Calculated properties

We ran r2SCAN+rVV10 shifted to the HSE06 gap on CdFr2Br2Cl2 (I4/mmm) and found that its ordinary-ray index of refraction at a wavelength of 589 nm is 1.80 and its refractive index nc at 589 nm is 1.83. When a S-on-Hg antisite (SHg) in Hg2MgS3 (Imm2) (optimal growth conditions for forming the defect) is calculated with r2SCAN+rVV10 with HSE06 band edges (remark: further charges may be stable), the defect formation energy at the valence band maximum (q = +4) is 1.23 eV, the defect formation energy at the valence band maximum (q = +2) is 0.83 eV, the defect formation energy at the valence band maximum (q = +1) is 1.14 eV and the defect formation energy at the valence band maximum (q = 0) is 1.89 eV. We ran r2SCAN meta-GGA on NiFeZr2Sb2 (I-42d) (600 K) and found that its κL,a is 8.3 W m⁻¹ K⁻¹, its κ_lat (b axis) is 8.3 W m⁻¹ K⁻¹ and its lattice thermal conductivity κl in the c direction is 8.4 W m⁻¹ K⁻¹. We ran r2SCAN+U on SrPuO3 (strontium plutonate) (Pnma) and found that its modulus of the Pu atomic spin moment with SO coupling is 3.41 μB and its total spin magnetization with SOC is 3.85 μB per formula unit. We ran HSE06 hybrid DFT on MnIrCaSi2 (I-4m2) and found that its min. optical phonon freq. at Γ (imag. as negative) is 160.3 cm^-1. When Pd2ScSi3 (C2/m) is calculated with r2SCAN meta-GGA, the Sc 3d contribution to N(EF) in states per eV per Sc atom is 0.80, the Pd 4d contribution to N(EF) in states per eV per Pd atom is 0.30 and the Si 3p contribution to N(EF) in states per eV per Si atom is 0.31. We ran r2SCAN+rVV10 on In2BaTe2S2 (Cccm) (600 K) and found that its lattice thermal conductivity κL is 0.71 W m⁻¹ K⁻¹, its κL (isotopically pure) is 0.71 W m⁻¹ K⁻¹, its κ_lat (grain size 100 nm) is 0.61 W m⁻¹ K⁻¹, its thermal diffusivity α (lattice only) is 0.58 mm²/s, its volumetric heat capacity at constant volume is 1.23 MJ/(m³ K) and its heat-capacity-weighted relative anharmonic linewidth (% of phonon frequency) is 6.7. We ran r2SCAN meta-GGA on Sn6Au2Pd (C2/m) and found that its optical reflectivity R at 450 nm is 70 %, its optical reflectivity R at 550 nm is 69 %, its optical reflectivity R at 633 nm is 67 % and its optical reflectivity R at 650 nm is 67 %. When RbDyO2 (R-3m) is calculated with r2SCAN meta-GGA, the DOS effective mass md* of the conduction band is 1.3 m_e, the effective DOS Nc (T = 300 K) is 3.7e+19 per cm³, the CB1–CB2 separation is 2.53 eV, the valence-band hole effective mass is 2.1 m_e, the mh* (DOS) is 6.7 m_e and the effective density of states in the valence band at room temperature is 4.4e+20 per cm³. We ran G0W0+BSE on C2H6N10O2 (P-1) and found that its binding energy of the lowest zero-momentum exciton is 1.734 eV, its lowest optically allowed excitonic transition energy is 4.699 eV and its refractive index n at 589 nm with electron-hole interaction is 1.741. We ran HSE06 hybrid DFT on AuK4HCl2 (P2/m) and found that its min. optical phonon freq. at Γ (imag. as negative) is 36.72 cm^-1. When Tl2Ag2F7 (Cmmm) is calculated with r2SCAN meta-GGA, the Tl 6s contribution to N(EF) in states per eV per Tl atom is 0.28, the Tl 6p contribution to N(EF) in states per eV per Tl atom is 0.035, the Ag 4d contribution to N(EF) in states per eV per Ag atom is 0.010 and the F 2p contribution to N(EF) in states per eV per F atom is 0.053. We ran r2SCAN meta-GGA on Ru6NiTa5 (Immm) and found that its Im ε_inter at ħω = 3 eV is 31 and its Im ε_inter at ħω = 5 eV is 16. When AuY6Sb2 (P-62m) is calculated with r2SCAN+rVV10, the total spin magnetization with SOC is 5.05 μB per formula unit. When C11H13CuN5O4 (P-1) is calculated with r2SCAN+rVV10, the average QTAIM charge of Cu is 1.20 e, the average QTAIM charge of C is 0.78 e, the average QTAIM charge of O is -1.22 e, the average QTAIM charge of N is -1.32 e and the average QTAIM charge of H is 0.13 e. When MnPdCoFe3 (P3m1) is calculated with MS-PBEl, the electronic DOS in a window of about ±0.2 eV centered on the Fermi energy is 0.684 states/eV per atom, the spin polarization around the Fermi energy is -28.66 % and the highest spin moment of any atom is 3.378 μB. We ran r2SCAN+rVV10 on ScMgTlTe3 (P21/m) and found that its average QTAIM charge of Tl is 0.53 e, its average QTAIM charge of Mg is 1.59 e, its average QTAIM charge of Sc is 1.70 e and its average QTAIM charge of Te is -1.27 e. When MoTa4OSe9 (R3m) is calculated with HSE06 hybrid DFT, the calculated energy band gap is 0.00 eV. When CsRb2Pb2Br7 (C2/m) is calculated with r2SCAN+rVV10 shifted to the HSE06 gap, the refractive index at 589 nm approximately along c* is 2.01, the refractive index nb at 589 nm is 2.13 and the principal refractive index at 589 nm (6° from a) is 2.13. We ran r2SCAN with HSE06 band edges on a Ge-for-As substitution (GeAs) in AuAsO4 (C2/c) (remark: further charges may be stable) and found that its (-1/0) level relative to the valence band maximum is 1.51 eV and its (-1/0) level's depth below the conduction band minimum is 2.21 eV. When SrSeO3 (strontium selenite) (P21/m) is calculated with r2SCAN meta-GGA (remark: without LO-TO splitting), the highest-frequency Γ mode without LO–TO splitting is 808 cm^-1. We ran r2SCAN meta-GGA on amorphous La92Al8 oxide (remark: a learned potential made the glass) and found that its static dielectric constant ε0 is 25.7. We ran r2SCAN+U shifted to the HSE06 gap on VSn2Sr3O9 (C2/m) and found that its direct-transition absorption onset at α = 1 × 10⁴ cm⁻¹ is 4.40 eV, its calculated onset–gap separation (E_onset − E_gap) is 1.39 eV, its direct-transition absorption onset at α = 10 × 10⁴ cm⁻¹ is 4.73 eV, its linear absorption coefficient (direct transitions, 589 nm) is 0.00 per μm and its photovoltaic efficiency limit of a 0.5 μm film from direct optical transitions is 0.4 %. We ran r2SCAN meta-GGA on In4SnS8 (stannum indium sulfide) (R3m) and found that its single-crystal elastic constant C11 is 92.8 GPa, its single-crystal elastic constant C12 is 40.0 GPa, its single-crystal elastic constant C13 is 33.1 GPa, its single-crystal elastic constant C33 is 107 GPa, its single-crystal elastic constant C44 is 19.8 GPa and its single-crystal elastic constant C14 is 11.1 GPa.